Cd3HgSe4 (Pm), neutral Hg vacancy, 32-atom cell, from the pure elements
functional: SevenNet-l3i5+D3(BJ) (machine-learned potential)
defect formation enthalpy ΔHf: 1.7 eV